## NbMoS₃Se (P3m1)
PBE+D3(BJ) results
volume of the unit cell (Z = 1): 111.0 Å³

## YGaF₆ (R3̄)
r2SCAN meta-GGA results
volume of the unit cell (hexagonal axes, 24 atoms): 359.5 Å³

## BaSrS₂ (R3̄m)
HSE06 hybrid DFT results
volume of the unit cell (hexagonal axes): 361.2 Å³
number of formula units Z: 3

## FeAu₅ (Cmmm)
PET-OMat-S (machine-learned potential) results
remark: not the ground state
volume of the unit cell (Z = 2): 206.1 Å³

## ZrWO₅ (I4mm)
PBEsol+U results
volume of the unit cell (Z = 2): 271.8 Å³

## MnGe (P2₁3)
r2SCAN meta-GGA results
volume of the unit cell (8 atoms): 114.5 Å³

## TaNb₂Co₂Mo (Cmmm)
r2SCAN meta-GGA results
volume of the unit cell: 178.3 Å³
number of formula units Z: 2
volume per atom: 14.86 Å³

## HgTlAs₃O₆ (R3)
HSE06 hybrid DFT results
volume of the unit cell (hexagonal axes): 656.3 Å³
number of atoms in the cell: 33

## As₂Se₃ (C2/m)
r2SCAN+D3(BJ) results
volume of the unit cell (Z = 4): 480.8 Å³

## K₄SnSiO₆ (P2₁/m)
DFT-LDA results
volume of the unit cell: 359.2 Å³
number of formula units Z: 2

## Mg₃RhGa (Cmcm)
r2SCAN meta-GGA results
volume of the unit cell (20 atoms): 358.2 Å³

## Sr4Fe2O7 (C2/m)
r2SCAN+U results
volume of the unit cell: 371.0 Å³
number of formula units Z: 2
volume per atom: 14.27 Å³

## GeC (P4₂/mnm)
MS-PBEl results
volume of the unit cell (Z = 4): 100.6 Å³
volume per atom: 12.57 Å³

## Sr3NiTc2O9 (P-3m1)
r2SCAN+U results
volume of the unit cell (Z = 1): 183.2 Å³

## NbMoN₂Br₂ (P6̄m2)
PBE+D3(BJ) results
volume of the unit cell (Z = 1): 92.98 Å³
volume per atom: 15.50 Å³

## Al₅P₃AsSb (R3m)
r2SCAN+rVV10 results
volume of the unit cell (hexagonal axes): 674.5 Å³
number of formula units Z: 3

## HfGeO4 (I41md)
PET-OMAD-S (machine-learned potential) results
volume of the unit cell: 262.5 Å³
number of atoms in the cell: 24

## Sr2AgMg (Amm2)
SevenNet-l3i5 (machine-learned potential) results
volume of the unit cell (Z = 2): 280.2 Å³
volume per atom: 35.03 Å³

## rock-salt SrS
r2SCAN+D3(BJ)-ATM results
volume of the unit cell (Z = 4): 217.7 Å³

## C₁₅H₁₂N₄O₄ (P1̄)
r2SCAN+rVV10 results
volume of the unit cell: 634.9 Å³
number of atoms in the cell: 70

## C8H14O12Zn (P-1)
r2SCAN+rVV10 results
volume of the unit cell (Z = 1): 298.2 Å³

## ordered GaP₀.₆As₀.₄ (Imm2)
DFT-LDA results
volume of the unit cell (20 atoms): 413.4 Å³

## NaCl-type SrTe
GGA-PBEsol results
volume of the unit cell (8 atoms): 289.3 Å³
volume per atom: 36.16 Å³

## Sc₂GaP (Cmcm)
r2SCAN meta-GGA results
volume of the unit cell: 311.4 Å³
number of atoms in the cell: 16
volume per atom: 19.46 Å³